DFT results

When TaCrC2 [R-3m] is calculated with MACE-MPA-0 (machine-learned potential), the unit cell volume (hexagonal axes, 12 atoms) is 116.6 Å³ and the volume per atom is 9.715 Å³. We ran r2SCAN+rVV10 on Cs3U2NpSe9 [P-3m1] and found that its unit cell volume is 492.0 Å³ and its number of formula units Z is 1. We ran LDA on Bi5SbSe3Te3 [P3m1] and found that its unit cell volume is 361.8 Å³, its number of atoms in the cell is 12 and its volume per atom is 30.15 Å³. When wurtzite InSb [P63mc] is calculated with LAK, the unit cell volume is 150.7 Å³ and the number of atoms in the cell is 4. When BaZrPb2O6 [P4mm] is calculated with optPBE-vdW, the unit cell volume is 158.0 Å³ and the number of atoms in the cell is 10. When FeB-type titanium monoboride is calculated with optB88-vdW, the unit cell volume (8 atoms) is 85.04 Å³ and the volume per atom is 10.63 Å³. When WMoO6 [P4mm] is calculated with PBE+U, the unit cell volume is 115.8 Å³ and the number of formula units Z is 1. When Ca2MgO3 [Immm] is calculated with rev-vdW-DF2, the unit cell volume (Z = 2) is 149.1 Å³. We ran LAK on Mn2AlZn [P4/mmm] and found that its unit cell volume is 60.88 Å³ and its number of formula units Z is 1. We ran SCAN on In5BN6 [P31m] and found that its unit cell volume (12 atoms) is 160.9 Å³ and its volume per atom is 13.41 Å³. We ran PET-OMat-S (machine-learned potential) on ScAlBr6 [R-3] and found that its unit cell volume (hexagonal axes, 24 atoms) is 676.5 Å³ and its volume per atom is 28.19 Å³. When Ti3Ag3Pt2 [R-3m] is calculated with SevenNet-l3i5 (machine-learned potential), the unit cell volume (hexagonal axes, Z = 3) is 400.6 Å³. We ran optB86b-vdW on NbIrSn [F-43m] and found that its unit cell volume is 238.5 Å³ and its number of formula units Z is 4. We ran r2SCAN+rVV10 on cadmium tin phosphide [R3m] and found that its unit cell volume (hexagonal axes) is 305.5 Å³, its number of formula units Z is 3 and its volume per atom is 25.46 Å³. When strontium aluminate [P2_1] is calculated with r2SCAN+rVV10, the unit cell volume (Z = 4) is 378.8 Å³. We ran PBE on NbMoN2 [Imm2] and found that its unit cell volume is 169.6 Å³ and its number of formula units Z is 4. We ran r2SCAN on Ba3CdIrO6 [R-3c] and found that its unit cell volume (hexagonal axes, Z = 6) is 1065 Å³. We ran CHGNet 0.3.0 (machine-learned potential) on Sr4MgCr3O10 [I-4m2] and found that its unit cell volume is 476.7 Å³ and its number of formula units Z is 2. When B2 MgLi [Pm-3m] is calculated with PBE, the unit cell volume (Z = 1) is 40.29 Å³. We ran r2SCAN on LiGeTaWO8 [P-42_1m] and found that its unit cell volume is 258.7 Å³ and its number of formula units Z is 2. We ran r2SCAN+rVV10 on Cr2Se3 [R-3c] and found that its unit cell volume (hexagonal axes) is 593.7 Å³, its number of formula units Z is 6 and its volume per atom is 19.79 Å³. When CsNa2 [P63/mmc] is calculated with PW91, the unit cell volume (12 atoms) is 648.2 Å³ and the volume per atom is 54.02 Å³. When Ag3ZrS4 [P-43m] is calculated with r2SCAN+rVV10, the unit cell volume is 220.3 Å³ and the number of atoms in the cell is 8. When AuGaNBr [R3m] is calculated with PBEsol, the unit cell volume (hexagonal axes) is 208.0 Å³ and the number of atoms in the cell is 12.